DFT results

EuRh₂Sb (europium rhodium antimonide) (Cmcm) | r²SCAN+U, with Eu²⁺ and U = 5 eV | position of the lowest unoccupied 4f level (r2SCAN+U): 9.0 eV | r2SCAN+U energy of the highest occupied 4f state: -0.9 eV
Eu(OH)Cl (R3m) | r²SCAN+U, with Eu²⁺ and U = 5 eV | position of the lowest unoccupied 4f level (r2SCAN+U): 13.3 eV | r2SCAN+U energy of the highest occupied 4f state: 3.0 eV
Eu₃Br₅Cl (Imm2) | r²SCAN+U, with Eu²⁺ and U = 5 eV | position of the lowest unoccupied 4f level (r2SCAN+U): 11.2 eV | r2SCAN+U energy of the highest occupied 4f state: 0.8 eV
EuSiSe₃ (P2₁) | r²SCAN+U, with Eu²⁺ and U = 5 eV | position of the lowest unoccupied 4f level (r2SCAN+U): 9.8 eV | r2SCAN+U energy of the highest occupied 4f state: -0.7 eV
Li₂SrEuF₆ (lithium strontium europium fluoride) (R32) | r²SCAN+U, with Eu²⁺ and U = 5 eV | position of the lowest unoccupied 4f level (r2SCAN+U): 14.9 eV | r2SCAN+U energy of the highest occupied 4f state: 3.9 eV
EuSi₂O₂N₂ (Cmc2₁) | r²SCAN+U, with Eu²⁺ and U = 5 eV | position of the lowest unoccupied 4f level (r2SCAN+U): 11.8 eV | r2SCAN+U energy of the highest occupied 4f state: 1.2 eV
rock-salt EuTe | r²SCAN+U, with Eu²⁺ and U = 5 eV | position of the lowest unoccupied 4f level (r2SCAN+U): 9.2 eV | r2SCAN+U energy of the highest occupied 4f state: -1.1 eV
Eu₂(CO₃)F₂ (Fmm2) | r²SCAN+U, with Eu²⁺ and U = 5 eV | position of the lowest unoccupied 4f level (r2SCAN+U): 12.9 eV | r2SCAN+U energy of the highest occupied 4f state: 2.1 eV
EuF₂ (europium fluoride) (P6̄2m) | r²SCAN+U, with Eu²⁺ and U = 5 eV | position of the lowest unoccupied 4f level (r2SCAN+U): 15.2 eV | r2SCAN+U energy of the highest occupied 4f state: 4.8 eV
EuYBrF₄ (P4/nmm) | r²SCAN+U, with Eu²⁺ and U = 5 eV | position of the lowest unoccupied 4f level (r2SCAN+U): 12.8 eV | r2SCAN+U energy of the highest occupied 4f state: 2.1 eV